DFT results

According to HSE06, trigonal MgTcBr$_{6}$ (space group P$\bar{3}$1m) has a calculated minimum direct band gap of 2.51 eV.
According to r2SCAN, monoclinic Li$_{2}$GaMnSe$_{4}$ (space group P2/m) (spins alternating (001) planes) (remark: doubtful: it includes the strain energy of another functional's geometry) has an energy referenced to the solution from a ferromagnetic initial guess of 32.19 meV per Mn atom.
At the r2SCAN level, Sr4Ca3Ag (space group P4/mmm) shows a density ρ of 2.72 g/cc.
According to r2SCAN+rVV10, monoclinic LiAlP$_{2}$Se$_{6}$ (space group C2) has a hole effective mass along the b axis of 0.77 m_0, an effective hole mass along a direction tilted 5° from the normal to the b–c plane of 1.3 m_0 and a hole band mass in a direction inclined at 5° to [001] of 3.8 m_0.
At the r2SCAN level, tetragonal MnFeZn$_{6}$ (space group P4/mmm) shows an EFG V$_{zz}$ (Mn) of -0.24 ×10²¹ V/m², a quadrupole asymmetry parameter for manganese of 0.00, a magnitude of the Mn quadrupole coupling constant of 1.90 MHz, a highest nuclear quadrupole resonance frequency of manganese of 0.571 MHz, an EFG V$_{zz}$ (Fe) of -2.74 ×10²¹ V/m² and a quadrupole asymmetry parameter for iron of 0.00.
According to PBEsol, hexagonal YLiGa (space group P6$_{3}$/mmc) (at 4 GPa) (remark: without LO-TO splitting) has a highest Γ-point phonon frequency of 444 cm^-1.
According to PBEsol, tetragonal ordered Zr$_{0.5}$Ti$_{0.5}$Co (space group P4$_{2}$/mmc) has an average DOS within approximately ±0.4 eV of the Fermi level of 1.162 states/eV per atom, an electron spin polarization in an energy window around E$_{F}$ of 0.82 %, a max. atomic spin moment m$_{s}$ of 0.459 μ_B and a total energy with respect to the Fm$\bar{3}$m-ordered phase of -4.923 meV per atom.
According to PET-OMAD-S (machine-learned potential), hexagonal CsAlSi (space group P6$_{3}$/mmc) (remark: without LO-TO splitting) has a highest Γ-point phonon frequency of 417 cm^-1.
At the r2SCAN level, ZnAlAsSe (space group R3m) shows a density of states effective mass for electrons of 0.15 m_0, a N$_{c}$ at 300 K of 1.4e+18 per cm³, a splitting between the lowest and second-lowest conduction bands of 0.91 eV, an effective mass of holes of 0.53 m_0, a m*$_{DOS}$,h of 1.3 m_0 and a valence-band effective DOS at 300 K of 3.8e+19 per cm³.
At the r2SCAN+U level, monoclinic Li$_{4}$NiSeO$_{6}$ (space group C2) shows a density of states effective mass for electrons of 0.54 m_0, a N$_{c}$ at 300 K of 9.8e+18 per cm³, an energy of the next same-spin conduction band above the lowest conduction band of 1.57 eV, an opposite-spin CB edge relative to the overall CB minimum of 0.08 eV, an effective mass of holes of 4.1 m_0 and a m*$_{DOS}$,h of 5.9 m_0.
According to r2SCAN + SOC, 3R-CuInO$_{2}$ (remark: The undoped crystal's own electrons and holes change the coefficient by 10 μV/K or more up to 10¹⁹ per cm³ at 600 K and up to 10²⁰ at 900 K, and the second set's often at heavier doping and lower temperature too. Those values, of which some even have their sign reversed, hang on the gap, and on giving electrons and holes the same relaxation time. r2SCAN usually makes a gap too narrow. HSE06 gives these bands a gap of 1.68 eV) has an undoped thermopower at 600 K with ∇T along a of -256 μV K⁻¹, an undoped thermopower at 900 K with ∇T along a of -160 μV K⁻¹, a thermopower S (undoped, c direction, 600 K) of -520 μV K⁻¹ and a thermopower S (undoped, c direction, 900 K) of -365 μV K⁻¹.
According to r2SCAN+rVV10, monoclinic Cs$_{2}$Ac$_{2}$PaSe$_{6}$ (space group C2/m) has a net spin moment of 0.09 μB/atom.
At the r2SCAN level, tetragonal Ta$_{2}$Nb$_{2}$Ru (space group I4/mmm) shows a NN Ta–Ru separation of 2.77 Å and a shortest Nb–Nb distance of 2.80 Å.
According to r2SCAN, rhombohedral InGa$_{5}$B$_{2}$Sb$_{8}$ (space group R3m) (-2% uniaxial strain along [11-20]) has an average lateral strain of 0.440 %.
At the r2SCAN level, hexagonal Zr$_{6}$FeSe$_{2}$ (space group P$\bar{6}$2m) shows a free-carrier plasma frequency of 2.77 eV, a Fermi-surface rms average of v$_{F}$ of 3.35 ×10⁵ m/s, a ρ$_{0}$ × λ of 22.7 ×10⁻¹⁶ Ω m², an ω$_{p}$,min of 1.55 eV, a Drude plasma energy (maximum over directions) of 4.26 eV and a ρλ product along the best axis of 10.0 ×10⁻¹⁶ Ω m².
At the r2SCAN level, orthorhombic Nb$_{7}$Mo$_{5}$ (space group Cmmm) shows a DOS(E$_{F}$) of 0.70 per eV per atom.
At the r2SCAN level, tetragonal PdPt$_{4}$Au (space group P4/mmm) shows a modulus of elasticity in shear of 49.5 GPa, a Young's modulus of elasticity of 139 GPa, a Poisson ratio of 0.40, a density ρ of 19.3 g/cc and an inverse volume compressibility of 230 GPa.
According to r2SCAN, hexagonal Sc$_{3}$ZrB$_{8}$ (space group P6/mmm) (remark: metallic, and in good metals electrons carry most of the heat) has a ratio of bulk to shear moduli (K/G) of 0.97, a speed of longitudinal sound waves of 10.7 km s⁻¹, a transverse elastic wave velocity v$_{t}$ of 7.06 km s⁻¹, an average sound velocity of 7.73 km s⁻¹, a Debye temperature (Θ$_{D}$) of 1064 K and a lower limit of lattice thermal conductivity of 3.0 W/(m K).
According to r2SCAN, the Zn$_\text{Cd}$ defect (site 4 of 4) in monoclinic Cd$_{2}$HgS$_{3}$ (space group Cm) (1 in 12) has a length of lattice vector a of 15.32 Å, a b of 4.154 Å, a unit-cell edge length c of 9.875 Å, a mean distance between the dopant and its 4 nearest neighbours of 2.363 Å and an atomic volume change ΔΩ/Ω$_{0}$ of -1.434 %.
According to r2SCAN+rVV10 shifted to the HSE06 gap, monoclinic Na$_{3}$La$_{2}$HoSe$_{6}$ (space group C2/m) has a RI (long-wavelength limit) of 2.36, a high-frequency dielectric constant ε$_{∞}$ of 5.55, a refractive index at 589 nm of 2.52, an optical anisotropy Δn in the long-wavelength limit of 0.129, a double refraction for 589 nm light of 0.167 and an Abbe's number of 11.
At the r2SCAN+U level, orthorhombic CuTa$_{2}$O$_{6}$ (space group Pmmm) shows a distance to the convex hull of 0.0 meV per atom, a density ρ of 8.14 g/cc and a formation energy with SOC of -2.670 eV per atom.
According to r2SCAN, tetragonal Mg₂Ir₅CuB₂ (space group P4/mbm) (remark: elastically unstable) has a C11 of 217 GPa, a C12 of 270 GPa, a C13 of 150 GPa, a C33 of 460 GPa, a C44 of 105 GPa and a C66 of 101 GPa.
According to r2SCAN+U shifted to the HSE06 gap, tetragonal Na$_{2}$RaU$_{2}$O$_{7}$ (space group I4/mmm) has a RI (long-wavelength limit) of 1.95, a high-frequency dielectric constant ε$_{∞}$ of 3.79, a refractive index at 589 nm of 1.99, an optical anisotropy Δn in the long-wavelength limit of 0.033, a double refraction for 589 nm light of 0.030 and an Abbe's number of 31.
At the derived from HSE06, and from the study of self-trapping (r2SCAN, with the carrier's self-interaction removed), with any spin-orbit correction level, triclinic Bi$_{3}$InTa$_{4}$O$_{16}$ (space group P1) shows a calculated bandgap with any SOC correction, minus the depth of the hole polaron level of 2.51 eV.